Calculated properties

| Crystal | Symmetry | Functional | Result |
|---|---|---|---|
| ordered Ge0.5Si0.5O2 | Imm2 | MACE-MPA-0+D3(BJ) (machine-learned potential) | unit cell volume 456.2 Å³; number of atoms in the cell 24 |
| GeS (germanium monosulfide) | R3m | PBEsol | unit cell volume (hexagonal axes) 115.0 Å³; number of formula units Z 3 |